DFT results

r²SCAN gives K2MnIO6 [I4/mmm] a magnetic moment of 0.40 μB per atom.
r²SCAN+rVV10 predicts that Ca2Li2S3 [R-3m, No. 166] has a magnetic moment of 0.00 μB per atom.
r²SCAN predicts that Al3ZnHf2 [R-3m, No. 166] has a magnetic moment of 0.00 μB per atom.
r²SCAN+rVV10 predicts that CdIn2Te3 [P3m1] has a magnetic moment of 0.00 μB per atom.